Computed values

[r²SCAN] Ba3 Co1 O5 in P4/ncc: unit-cell volume (Z = 4) = 620.6 Å³, volume per atom = 17.24 Å³
[LDA] wurtzite GaN in P63mc: cell volume = 44.20 Å³, number of formula units Z = 2
[rev-vdW-DF2] Rb2KIrBr6 in Fm-3m: cell volume V = 1362 Å³, number of formula units Z = 4
[PET-OMat-S (machine-learned potential)] In1 N2 Sc1 in R-3m: unit cell volume (hexagonal axes) = 294.5 Å³, number of atoms in the cell = 24
[r²SCAN] KLiV2O6 in Fdd2: cell volume = 1493 Å³, number of atoms in the cell = 80
[HSE06] Al1 Cs1 Te2 in I4/mcm: cell volume (Z = 4) = 610.5 Å³
[MS2] V6O13 in C2/m: unit cell volume = 433.6 Å³, number of atoms in the cell = 38
[r²SCAN] Ga8 Mn2 Pd1 in P4/mmm: unit cell volume = 186.3 Å³, number of formula units Z = 1
[r²SCAN] Mn1 Mo3 in P4/mmm: unit-cell volume (Z = 2) = 120.0 Å³
[r²SCAN+SOC] Ga1 In4 Sb5 in Imm2: volume of the conventional unit cell = 677.5 Å³, number of atoms in the cell = 20
[r²SCANh] CsZn2BO3Cl2 in R32: unit cell volume (hexagonal axes, 27 atoms) = 624.3 Å³
[r²SCAN] W5Mo11 in Pm: volume of the unit cell = 251.5 Å³, number of formula units Z = 1